Simulation summary

compound, symmetry, theory, result
O9 Pb4 Ta2, P63/m, MACE-MPA-0 (machine-learned potential), unit-cell volume 507.6 Å³; number of formula units Z 2
Cl2 F1 Y1, C2/c, GGA-PBEsol, cell volume V (Z = 4) 320.4 Å³; volume per atom 20.02 Å³
La1 Mn2 O8 Sr3, Amm2, PBE+U, unit cell volume 382.2 Å³; number of formula units Z 2; volume per atom 13.65 Å³
Ti3Ag3C2, R-3m, r²SCAN, unit cell volume (hexagonal axes) 338.2 Å³; number of formula units Z 3